First-principles data

Sr6Ge2N (P2_1/c)
functional: r²SCAN
dNN(Sr–N): 2.55 angstrom
dNN(Sr–Ge): 3.17 angstrom

CsAg2MoCl8 (P-1)
functional: r2SCAN+U+rVV10
mean Bader charge on cesium atoms: 0.89 e
mean Bader charge on silver atoms: 0.73 e
mean Bader charge on molybdenum atoms: 2.00 e
mean Bader charge on chlorine atoms: -0.54 e

BaHfS3 (barium hafnium sulfide) (Pnma)
functional: r²SCAN
calculated volume deformation potential of the minimum direct band gap: 1.83 eV
hydrostatic bulk modulus: 79.8 GPa

Sc2I3Cl (C2/m)
functional: r2SCAN+rVV10
mean atomic volume: 31.3 A^3/atom

Ag2GeTeO6 (P-31c), at T = 600 K
functional: r²SCAN
median phonon group velocity (heat-carrying modes, minimum-κ direction): 2.6 km s⁻¹
κ-weighted median phonon lifetime for transport along the least conductive direction: 1.5 ps

Ti2V4Al3N3 (C2/c)
functional: r²SCAN
mean atomic volume: 12.1 A^3/atom

hcp hafnium
functional: TPSS
basal-plane ρλ: 15.18 10⁻¹⁶ Ω m²
(ρλ)_c: 11.49 10⁻¹⁶ Ω m²

Y3Zr2TaN6 (C2/m)
functional: r²SCAN
Drude plasma frequency: 5.55 eV
Fermi velocity vF (rms): 7.43 ×10⁵ m/s
λ × ρ0: 12.3 ×10⁻¹⁶ Ω m²
minimum unscreened plasma frequency: 5.33 eV
largest intraband plasma frequency: 5.73 eV
product of resistivity and electron mean free path along the most favourable axis: 11.7 ×10⁻¹⁶ Ω m²

LiUN2 (I4_1/amd), (1 0 1) slab, Li-terminated, with N beneath
functional: r²SCAN
sphere-integrated magnetisation of the outermost uranium atoms: 0.91 μ_B

Ti4NbMo3C4 (R3m)
functional: HSE06
D(E) averaged from about 0.4 eV below to about 0.4 eV above EF: 0.555 states/eV per atom

KSb (P2_1/c)
functional: revTPSS
electron effective mass: 0.42 m_0

TaCrSi (Pnma)
functional: r²SCAN
mean Bader basin volume V_Bader of Ta: 15.0 Å³
mean Bader basin volume V_Bader of Cr: 11.3 Å³
mean Bader basin volume V_Bader of Si: 16.9 Å³

Ga2Al2N3P (Cm), uniaxial [001] strain of -1%
functional: r²SCAN
energy difference ΔE with respect to the unstrained lattice: 0.879 meV atom⁻¹
stress along the uniaxial loading direction (positive for tension): -2.164 GPa

HgRh(SO4)2 (P-1)
functional: r²SCAN
magnetic moment per atom: 0.00 Bohr magnetons per atom

Hf2CuGe (P2_1/m)
functional: r²SCAN
resistivity–mean free path product along the worst axis: 22.0 ×10⁻¹⁶ Ω m²

MgCrO4 (magnesium chromate) (Cmcm), Fe_{Mg} defect
functional: r2SCAN with HSE06 band edges
remark: further charges may be stable
charge-state transition level (+1/+2) referenced to the VBM: 0.11 eV
charge-state transition level (+1/+2) under the CBM: 3.67 eV
charge-state transition level (0/+1) referenced to the VBM: 2.44 eV
donor ionization energy (0/+1): 1.35 eV